First-principles data

r2SCAN meta-GGA predicts that the 189Os Mössbauer spectrum of TcOs (P-6m2) has an Os Mössbauer isomer shift with respect to the ¹⁸⁹Ir source of -0.93 mm/s.

r2SCAN+rVV10 predicts that the 189Os Mössbauer parameters of tetragonal Cs2OsCl6 (cesium hexachloroosmate(IV)) (I4/mmm, tetragonal) has an Os Mössbauer isomer shift with respect to the ¹⁸⁹Ir source of 0.97 mm/s.